Computed values

Ga2Mg3O6 in R3m, no. 160 by r²SCAN -> static relative permittivity 11.0
Br6LuRbZn in P312, no. 149 by GGA-PBEsol -> static relative permittivity 8.0
ErFe3(BO3)4 in R32 by r2SCAN+U and HSE06 -> static relative permittivity 14.2
Br2CaClSbSr2 in P4/mmm, no. 123 by GGA-PBEsol -> static relative permittivity 16.0
AgCsS in P4/nmm, no. 129 by GGA-PBEsol (remark: doubtful) -> static relative permittivity 13.5
K2Al2Si3O10 in Fdd2 by r²SCAN -> static relative permittivity 9.4
AlCl6K2Li in Fm-3m, no. 225 by GGA-PBEsol -> static relative permittivity 12.9
Ca2MgO3 in P-3m1 by GGA-PBEsol -> static relative permittivity 14.5
CdMg2SeTe2 in Cmc2_1, no. 36 by r²SCAN -> static relative permittivity 8.1
Ba3Bi2O16P4 in C2/c, no. 15 by r²SCAN -> static relative permittivity 15.7
Cu3TaTe3Se in R3m by r2SCAN and r2SCAN+rVV10 -> static relative permittivity 8.6
ordered Mg0.6Hg0.4Se in I-4m2, no. 119 by r2SCAN+rVV10 -> static relative permittivity 11.5
In2MgSe6Zn2 in P1, no. 1 by GGA-PBEsol (remark: doubtful) -> static relative permittivity 10.8
Hg3AsS4Cl in P63mc by r²SCAN -> static relative permittivity 16.7
Ag3K3P2 in R-3m, no. 166 by GGA-PBEsol (remark: doubtful) -> static relative permittivity 13.9
ZnSiF6 in R-3 by r²SCAN -> static relative permittivity 5.6